Formula	Symmetry	Method	Remark	Result
ScCu<sub>2</sub>	I4/mmm, #139	r²SCAN+D4	-	cell volume (Z = 2) 87.84 Å³; volume per atom 14.64 Å³
RbNiBr<sub>3</sub>	P6<sub>3</sub>/mmc, #194	PBEsol	not the ground state	volume of the unit cell (10 atoms) 278.6 Å³; volume per atom 27.86 Å³
Ra2ZrSi2O8	C2/m	r²SCAN	-	unit cell volume 438.1 Å³; number of atoms in the cell 26
Li2NiN	P6/mmm	r²SCAN	-	unit-cell volume (Z = 1) 42.76 Å³; volume per atom 10.69 Å³